Simulation summary

Ca3Ag2In (space group P4/mmm) was studied in DFT-r2SCAN, where its states at the Fermi level per eV per atom of its element (Ca 3d) equals 0.57, its states at the Fermi level per eV per atom of its element (Ag 4d) equals 0.027, its states at the Fermi level per eV per atom of its element (In 5s) equals 0.043 and its states at the Fermi level per eV per atom of its element (In 5p) equals 0.54.
Mg2PtCu (space group Fm-3m) was studied in DFT-r2SCAN, where its interband ε2 (3 eV) equals 6.2 and its interband ε2 (5 eV) equals 3.5.
A native P interstitial in SrAgP (space group P63/mmc) was studied in DFT-HSE06 (remark: further charges may be stable), where its transition level above valence band (0/-1) equals 0.00 eV and its transition level below conduction band (0/-1) equals 0.89 eV.
Within TM, MoFe5 (space group P-62m) (remark: doubtful) is found to have a density of states within about 0.2 eV of the Fermi level of 0.892 states/eV per atom, a spin polarisation near the Fermi level of -35.96 % and a largest spin moment on one atom of 1.522 μB.
Conduction electrons in HfAuGa (space group P-6m2) was studied in HSE06 with spin–orbit coupling, where its Seebeck coefficient at 600 K (doping 1e+18 per cm³) equals -17 μV/K, its Seebeck coefficient at 600 K (doping 1e+19 per cm³) equals -17 μV/K, its Seebeck coefficient at 600 K (doping 1e+20 per cm³) equals -17 μV/K and its Seebeck coefficient at 600 K (doping 1e+21 per cm³) equals -20 μV/K.
A random alloy of Hf0.75Zr0.25Se3 (space group P21/m) was studied in DFT-HSE06, where its gaps to the conduction edge at other points (zone-boundary point k = (0.5, 0, −0.5)) equals 1.03 eV and its gaps to the conduction edge at other points (zone-boundary point k = (0, 0, 0.5)) equals 1.33 eV.
Within DFT-r2SCAN, In2Ti6Si2O(PO4)12 (space group R-3) is found to have a field gradient Vzz (In) of 1.57 ×10²¹ V/m², a field gradient's asymmetry (In) of 0.00, a quadrupole coupling size (In) of 29.4 MHz, a highest NQR line (In) of 4.89 MHz, a field gradient Vzz (Si) of 0.028 ×10²¹ V/m² and a field gradient's asymmetry (Si) of 0.00.
Within perturbation theory (r2SCAN), In4Al4SnSiTe8 (space group P-4) (temperature: 600, bands: hse06, carriers: electrons, doping: 19) is found to have an electronic permittivity, as AMSET was given it of 9.3.
Within r2SCAN with spin–orbit coupling, V2CoRh (space group P4/mmm) is found to have an orbital moments (spins along c, Co) of 0.050 μB, an orbital moments (spins along c, Rh) of 0.005 μB and an orbital moments (spins along a, Co) of 0.043 μB.
Pa2OsSi2 (space group Immm) was studied in DFT-r2SCAN, where its field gradient Vzz (Si) equals 1.87 ×10²¹ V/m² and its field gradient's asymmetry (Si) equals 0.14.
Within DFT-HSE06, PtSi3As2 (space group P1) is found to have a theoretical band gap of 0.77 eV.
Within r2SCAN with HSE06 band edges, Mg on the Na site in Rb2NaAl6F21 (space group C2) (growth conditions giving the lowest defect formation energy) (remark: further charges may be stable; By its imaginary polar vibration the perfect crystal would distort at 0 K, and these numbers are for the undistorted form) is found to have a formation energy with Fermi level at valence band top (charge +1) of -6.79 eV.